We ran vdW-DF-cx on molybdenum ruthenium germanide (MoRuGe) (F-43m, #216) and found that its unit-cell volume (12 atoms) is 198.2 Å³.

We ran SCAN+rVV10 on GaAl3Sb4 (P-43m) and found that its unit-cell volume is 232.4 Å³ and its number of atoms in the cell is 8.

We ran PBE0 on Na3 O6 Sb1 Sr2 (Fddd, #70) and found that its unit-cell volume is 1381 Å³, its number of formula units Z is 8 and its volume per atom is 14.39 Å³.

When Ti3MoIr4 (R-3m) is calculated with r2SCAN, the unit-cell volume (hexagonal axes, Z = 3) is 361.6 Å³.

We ran r²SCAN+rVV10 on C4H4N2O3 (P2_1/c, #14) and found that its unit-cell volume is 507.0 Å³ and its number of formula units Z is 4.

We ran r2SCAN on As1 Ba3 Be3 H3 P2 (R3, #146) and found that its unit-cell volume (hexagonal axes) is 640.3 Å³, its number of formula units Z is 3 and its volume per atom is 17.79 Å³.

When O4 Si1 Zr1 (Imm2, #44) is calculated with rigid-ion Morse (force field), the unit-cell volume is 603.5 Å³ and the number of formula units Z is 4.

We ran PBE on tantalum niobium oxide (TaNbO5) (Cm, #8) and found that its unit-cell volume (14 atoms) is 199.1 Å³.

We ran r²SCAN-L on scandium indium oxide (Sc3InO) (Pm-3m, #221) and found that its unit-cell volume is 87.34 Å³ and its number of formula units Z is 1.

When the Sc-Pd-Zn compound Sc3Pd4Zn (R-3m, #166) is calculated with r2SCAN, the unit-cell volume (hexagonal axes, 24 atoms) is 403.9 Å³ and the volume per atom is 16.83 Å³.

When VCr3 (Cmcm) is calculated with PET-OMat-S (machine-learned potential), the unit-cell volume is 190.6 Å³, the number of formula units Z is 4 and the volume per atom is 11.91 Å³.

When Mg2GeSiO6 (R3) is calculated with rigid-ion Morse (force field), the unit-cell volume (hexagonal axes) is 287.4 Å³ and the number of formula units Z is 3.

When gold silicide (Au8Si) (I4/mmm, #139) is calculated with r2SCAN, the unit-cell volume (Z = 2) is 311.0 Å³ and the volume per atom is 17.28 Å³.

We ran HSE06+D3 on barium thorium selenide (Ba3ThSe7) (Imm2, #44) and found that its unit-cell volume (22 atoms) is 663.3 Å³.

When Cd1 Mg1 Se1 Te1 (I2_12_12_1, #24) is calculated with PBE+D3, the unit-cell volume is 494.0 Å³ and the number of atoms in the cell is 16.

We ran r2SCAN on L21 CrNi2Al and found that its unit-cell volume (16 atoms) is 192.4 Å³.